{"compound": "InSCl", "space_group": "P21/m, #11", "method": "r²SCAN+D3(BJ)", "volume of the conventional unit cell (6 atoms) [Å³]": 156.9}